Simulation summary

CrSnO(BO3) in Pnma by r2SCAN+U shifted to the HSE06 gap → index of refraction for a-polarized light (589 nm) 2.10, refractive index along the b axis at 589 nm 2.30, refractive index along the c axis at 589 nm 2.18
KNpVBr6 in P-31c by r2SCAN+U+rVV10 → theoretical minimum direct energy gap 1.93 eV, theoretical Eg (with SOC) 1.76 eV
CaMg3 in P6_3/mmc by DFT (r2SCAN) → magnitude of CQ(Mg) 2.39 MHz, maximum magnesium nuclear quadrupole resonance (NQR) frequency 0.707 MHz
Hf0.5Zr0.5S3 in P2_1/m, random alloy by r2SCAN+rVV10 → E_f -1.42 eV per atom
Pb3ZrTi2O9 in Cm by DFT (r2SCAN) → slope of the CB edge energy vs. temperature at T = 300 K in a fixed cell -0.13 meV/K, zero-point renormalization of the conduction band minimum at fixed lattice parameters -172 meV, phonon-induced CBM shift at T = 300 K in a fixed cell -193 meV
Al2ScZn in F-43m, at the lattice parameters of Mg2ScZn by hybrid DFT (HSE06) → theoretical band gap 0.00 eV
MgFeIr2 in Fm-3m, (110) facet, 6.4 Å slab by DFT (PBEsol) → E_surf 2.14 J/m²
Ce2PbAt2 in P-3m1 by r2SCAN+rVV10 → mean Bader effective charge QB of Ce 1.55 e, mean Bader effective charge QB of Pb -1.78 e, mean Bader effective charge QB of At -0.66 e
BeAg2SnTe4 in I-42m, (100) facet, 9.1 Å slab by DFT (r2SCAN) → surface IP 4.98 eV
C15H9BrCl2O in P-1 by r2SCAN+rVV10 → B0 14 GPa
Pd7Se4(010)/LaPb3(100) by r2SCAN+rVV10 → closest atomic contact across the interface 2.63 Å
MgCdHg2Te4 in R3m by DFT (r2SCAN) → mean atomic volume 35.0 A^3/atom
Cd2(SO4)(OH)2 in C2/c by hybrid DFT (HSE06) → theoretical band gap 4.57 eV
Sr3Sc4O9 in R3 by r2SCAN0 → theoretical band gap 6.10 eV
Cs2Cr4O13 in P2_1/c by hybrid DFT (HSE06) → theoretical band gap 3.24 eV
PtAgCuAl in Pmmm, +1.6% biaxial strain in the (001) plane by PET-MAD-S 1.6 (machine-learned potential) → energy difference ΔE with respect to the unstrained lattice 4.740 meV per atom, average in-plane normal stress (+ tensile, − compressive) 3.206 GPa